Calculated properties

blue vitriol (CuSO4·5H2O) by B3LYP => unit-cell volume (Z = 2) 384.3 Å³
NaGeNO in Pca21 by GGA-PBEsol => unit-cell volume (Z = 4) 210.7 Å³